Crystal & System & Theory & Remark & Result \\
\hline
glassy Ge$_2$As$_3$Se$_5$ & electrons trapped by the film itself & HSE06 & this method missed its lab check; a learned potential made the glass; only 3 of 6 sites gave a value & SD of vertical charge transition level from E$_{VBM}$ across defect sites (q: -2 → -1) 0.12 eV \\
glassy AlN & C interstitial (C$_\text{i}$) & HSE06 & this method missed its lab check in oxides; a learned potential made the glass; often inside a band & SD of vertical charge transition level from E$_{VBM}$ across defect sites (q: -1 → -2) 0.36 eV \\
glassy Si$_4$N$_2$O$_5$ & B on the Si site (B$_\text{Si}$) & HSE06 & this method missed its lab check in oxides; a learned potential made the glass; HSE06 spreads holes too much in silica; only 2 of 6 sites gave a value & SD of vertical charge transition level from E$_{VBM}$ across defect sites (q: 0 → -1) 0.18 eV \\
glassy In$_2$O$_3$ & O interstitial (O$_\text{i}$) & HSE06 & this method missed its lab check; a learned potential made the glass; only 2 of 6 sites gave a value & SD of vertical charge transition level from E$_{VBM}$ across defect sites (q: 0 → +1) 0.20 eV; SD of vertical charge transition level from E$_{VBM}$ across defect sites (q: -1 → -2) 0.18 eV \\